AlIr5Sc2B2 (P4/mbm); r²SCAN; Al quadrupolar coupling constant C_Q (absolute value): 4.49 MHz; highest pure quadrupole resonance frequency of aluminum: 1.35 MHz; zz component of the B electric-field-gradient tensor in its principal axis system: 0.26 ×10²¹ V/m²; B quadrupolar coupling constant C_Q (absolute value): 0.257 MHz; highest pure quadrupole resonance frequency of boron: 0.137 MHz
La2CuZn7 (P-4m2); r²SCAN; Cu quadrupolar coupling constant C_Q (absolute value): 25.3 MHz; highest pure quadrupole resonance frequency of copper: 12.6 MHz
Hf3K2OF12 (R-3m); r²SCAN; O quadrupolar coupling constant C_Q (absolute value): 0.091 MHz; highest pure quadrupole resonance frequency of oxygen: 0.027 MHz
In2Cu2PdFeZr2 (P-4m2); r²SCAN; In quadrupolar coupling constant C_Q (absolute value): 34.2 MHz; highest pure quadrupole resonance frequency of indium: 5.62 MHz
GaNiSc4 (P21/m); r²SCAN; Ga quadrupolar coupling constant C_Q (absolute value): 14.2 MHz; highest pure quadrupole resonance frequency of gallium: 7.33 MHz
Cu9LaSr2 (R-3m); r²SCAN; La quadrupolar coupling constant C_Q (absolute value): 73.4 MHz; highest pure quadrupole resonance frequency of lanthanum: 15.7 MHz
V2SrCs3F9 (P-3m1); r²SCAN+U; V quadrupolar coupling constant C_Q (absolute value): 0.040 MHz; highest pure quadrupole resonance frequency of vanadium: 0.009 MHz
ZnCsBr3 (C2/m); r²SCAN+rVV10; Zn quadrupolar coupling constant C_Q (absolute value): 10.4 MHz; highest pure quadrupole resonance frequency of zinc: 2.82 MHz
MgK2Te2 (Ibam); r²SCAN+rVV10; Mg quadrupolar coupling constant C_Q (absolute value): 1.37 MHz; highest pure quadrupole resonance frequency of magnesium: 0.410 MHz; zz component of the Te electric-field-gradient tensor in its principal axis system: -10.3 ×10²¹ V/m²; quadrupole asymmetry parameter for tellurium: 0.36
AlMnCo2 (P4/mmm); r²SCAN; Mn quadrupolar coupling constant C_Q (absolute value): 4.48 MHz; highest pure quadrupole resonance frequency of manganese: 1.34 MHz; zz component of the Al electric-field-gradient tensor in its principal axis system: 0.69 ×10²¹ V/m²; quadrupole asymmetry parameter for aluminum: 0.00; Al quadrupolar coupling constant C_Q (absolute value): 2.43 MHz; highest pure quadrupole resonance frequency of aluminum: 0.729 MHz